Simulation summary

| formula | symmetry | theory | remark | K/μ | longitudinal wave speed cL [km/s] | transverse sound velocity [km/s] | Debye-averaged speed of sound [km/s] | ΘD [K] | lower limit of lattice thermal conductivity [W/mK] |
|---|---|---|---|---|---|---|---|---|---|
| La₃FeSn₃ | C2/m | r2SCAN | metallic, and in good metals electrons carry most of the heat | 1.71 | 3.99 | 2.29 | 2.54 | 246 | 0.50 |